- C49 TiSi2 (Cmcm), spin-orbit: if heavy: anisotropic Eliashberg theory in r2SCAN superconducting temperature by anisotropic Eliashberg theory in r2SCAN, with any correction for spin-orbit coupling 0.0 K
- orthorhombic Y3In5 (Cmcm): anisotropic Eliashberg theory in r2SCAN superconducting temperature by anisotropic Eliashberg theory in r2SCAN, with any correction for spin-orbit coupling 0.1 K
- 9R Li (R-3m): anisotropic Eliashberg theory in r2SCAN superconducting temperature by anisotropic Eliashberg theory in r2SCAN, with any correction for spin-orbit coupling 0.2 K